Computed values

compound, space group, system, functional, local spin moment on Eu [μ_B]
EuBiW₂O₉, Pnma, on the r2SCAN structure, r²SCAN with its own U and V, 5.93